compound, space group, case, theory, remark, result
RhSi3P3, "P21, monoclinic", -, r2SCAN meta-GGA, -, elastic constant C11 280 GPa; elastic constant C12 38.6 GPa; elastic constant C13 69.8 GPa; elastic constant C22 298 GPa; elastic constant C23 53.4 GPa; elastic constant C33 285 GPa
MgTaRh2, "Fm-3m, cubic", -, HSE06 hybrid DFT, -, cell volume per atom 15.1 Å³/atom
YCuS2(100) grown on BaAgSb(10-12), -, -, r2SCAN+rVV10, -, work of separation per unit area 0.65 J m⁻²; shortest interatomic distance across the interface 2.58 Å; interface dipole 0.83 eV
WRhZn, P4/nmm, -, r2SCAN meta-GGA, -, Im ε_inter at ħω = 0.5 eV 23; Im ε_inter at ħω = 0.75 eV 28; Im ε_inter at ħω = 1 eV 30; Im ε_inter at ħω = 1.25 eV 38; Im ε_inter at ħω = 1.5 eV 41; Im ε_inter at ħω = 2 eV 38
CoSb2S2O4F12, P-1, -, r2SCAN+U+rVV10, -, Curie–Weiss temperature -0.87 K
BaMg2Au, "Cmcm, orthorhombic", -, r2SCAN meta-GGA, -, total DOS at the Fermi energy calculated with SOC 0.57 per eV per atom
YRu2P2, I4/mmm, -, r2SCAN meta-GGA, -, cell volume per atom 15.6 Å³/atom
Co2MnSn, Fm-3m, -, "r2SCAN+DMFT at 600 K with a fixed double counting, paramagnetic, from the conductivity under 0.5 eV", -, DMFT plasma energy from the partial conductivity sum rule with a cutoff of 0.5 eV 3.21 eV
PtNiCuAl3, "P3m1, trigonal", -, MACE-MPA-0 (machine-learned potential), -, lowest zone-center optical phonon frequency (negative if imaginary) 78.15 cm^-1
Hf2Si, I4/mcm, -, r2SCAN meta-GGA, -, cell volume per atom 18.5 Å³/atom
Ca5Si2N6, C2/m, electrons, HSE06+SOC, -, maximum power factor per unit relaxation time (PF/τ) at 300 K 9.9 ×10¹⁰ W/(m K² s); maximum power factor per unit relaxation time (PF/τ) at 600 K 24 ×10¹⁰ W/(m K² s); maximum power factor per unit relaxation time (PF/τ) at 900 K 38 ×10¹⁰ W/(m K² s)
SrIr6Ge3Si, "P-6m2, hexagonal", -, r2SCAN meta-GGA, -, "abs. cross section per particle volume (small sphere in water, 400–700 nm) 13 μm²/μm³; abs. cross section per particle volume (small sphere in water, 700–1350 nm) 4.9 μm²/μm³"
Eu2ZnGe2OS6, P-421m, -, rev-vdW-DF2, -, heat of formation -1.30 eV/atom
Ba5LaO6, "C2/m, monoclinic", -, r2SCAN meta-GGA, -, plasma energy ħω_p 2.68 eV; r.m.s. Fermi speed 5.52 ×10⁵ m/s; ρ·λ 38.7 ×10⁻¹⁶ Ω m²; lowest free-carrier plasma energy 2.43 eV; plasma frequency along the direction where it is highest 3.10 eV; ρ_0λ along the best axis 30.0 ×10⁻¹⁶ Ω m²
V4CrAl3, Pmmm, -, r2SCAN meta-GGA, -, cell volume per atom 14.4 Å³/atom
C3H9AlCl2OSi, "P21/c, monoclinic", -, r2SCAN+rVV10, -, calculated E_g^dir 6.03 eV
Zn2InAs2, "P-3m1, trigonal", -, r2SCAN meta-GGA, -, occupied As 4s band centre relative to E_F -11.05 eV; per-atom electron population of the occupied As(4p) states 4.3; occupied As 4p band centre relative to E_F -3.19 eV
Pb3CdS4, "Imm2, orthorhombic", "In substitutional on Pb (5-fold site), 1 of 9 replaced", DFT-LDA, doubtful, total spin magnetic moment of the cell 0.000 Bohr magnetons; largest local magnetic moment (spin contribution) 0.000 Bohr magnetons
6R-plumbous iodide, "R-3m, rhombohedral", -, r2SCAN+SOC, -, "undoped conductivity σ along lattice vector a divided by scattering time τ at 900 K 0.00014 ×10¹⁸ per Ω m s; conductivity-to-relaxation-time ratio (undoped, c direction, 900 K) 3.9e-05 ×10¹⁸ per Ω m s"
Rb2Hf6O13, "C2/m, monoclinic", -, r2SCAN meta-GGA, -, d_NN(Hf–O) 1.92 Å; d_NN(Rb–O) 2.86 Å
SrAg, Pnma, -, r2SCAN meta-GGA, -, daylight transmittance of a 10 nm film 46 %; hyperbolic window width 0.00 eV; interband ε_2 averaged over 800–2500 nm 32
Mg3Co4Ge3, "P4/nmm, tetragonal", -, r2SCAN meta-GGA, the magnetic order is undecided, net magnetic moment μ 0.25 μB per atom
strontium dioxide, "Pnma, orthorhombic", CB electrons, HSE06+SOC, -, Seebeck coefficient S at T = 600 K and doping concentration 1e+18 cm⁻³ -652 μV/K; Seebeck coefficient S at T = 600 K and doping concentration 1e+19 cm⁻³ -454 μV/K; Seebeck coefficient S at T = 600 K and doping concentration 1e+20 cm⁻³ -262 μV/K; Seebeck coefficient S at T = 600 K and doping concentration 1e+21 cm⁻³ -99 μV/K
BeCdZn2Te4, "Cm, monoclinic", -, DFT (PBEsol), -, static dielectric constant κ 11.0
CoSnTeO6 (0001) surface, "P-31c, trigonal", "outermost layer a half-occupied layer of Co, subsurface 3 O", r2SCAN+U, -, surface energy σ 0.62 J m⁻²
CdZn2O3, "Imm2, orthorhombic", -, r2SCAN+rVV10, -, cell volume per atom 13.0 Å³/atom
Pb2UP2O10, "C2/m, monoclinic", -, DFT (PBEsol), doubtful, m_h* (harmonic average over directions) 4.669 m0
Rb2PtBr2F4, "I4/mmm, tetragonal", -, r2SCAN meta-GGA, -, hole effective mass in the ab plane 3.2 m0; hole effective mass along [001] 1.6 m0
SrRuSn3, "I4mm, tetragonal", -, DFT (PBEsol), -, "DOS near E_F (about ±0.2 eV) 0.708 states/eV per atom; free-carrier plasma energy averaged over all directions 3.677 eV; ab-plane unscreened plasma frequency 3.632 eV; ħω_p,c 3.767 eV; (ρλ)_avg over directions 15.46 10⁻¹⁶ Ω m²; in-plane ρλ product 15.02 10⁻¹⁶ Ω m²"
Cd3BeSe4, P-43m, interstitial F, r2SCAN+rVV10, -, partial atomic volume of a single added F atom 10.4 Å^3; ΔM_tot of the cell on adding one F atom 0.00 Bohr magnetons
MnRh14Cu, P4/mmm, -, r2SCAN meta-GGA, -, average partial charge on manganese by Bader partitioning 0.89 e; average partial charge on rhodium by Bader partitioning -0.08 e; average partial charge on copper by Bader partitioning 0.25 e
SrTi0.75Ge0.25O3/KNbO3 on SrTiO3(001), -, -, a dielectric-dependent hybrid+SOC, -, valence-band offset (SrTi0.75Ge0.25O3 minus KNbO3) 0.223 eV; calculated band gap E_g of SrTi0.75Ge0.25O3 3.57 eV; calculated band gap E_g of KNbO3 2.98 eV